tetragonal ZrOS (space group P4/nmm) | r²SCAN | volumetric mass density 5.60 g/cc [expt.: ZrOS (phase not stated): density 4.87 g/cm³]
MnSbF8 (space group P-1) | r2SCAN+U+rVV10 | volumetric mass density 4.27 g/cc | decomposition energy (negative if stable) 28 meV/atom
yttrium nickel phosphide YNi4P2 (space group P4_2/mnm) | r²SCAN | volumetric mass density 7.19 g/cc | cohesive energy of the solid 5.07 eV/atom | density of states at the Fermi energy 0.72 per eV per atom
RbPt3Hg4Bi (space group P6/mmm) | r²SCAN | volumetric mass density 13.08 g/cc | cohesive energy of the solid 2.60 eV/atom | density of states at the Fermi energy 0.44 per eV per atom